Computed values

## C₇H₆HgI₂N₂ (P2₁/c, No. 14)
r²SCAN+rVV10 results
mean Bader basin volume V_Bader of Hg: 26.4 Å3
mean Bader basin volume V_Bader of C: 10.2 Å3
mean Bader basin volume V_Bader of N: 14.0 Å3
mean Bader basin volume V_Bader of H: 6.4 Å3
mean Bader basin volume V_Bader of I: 48.8 Å3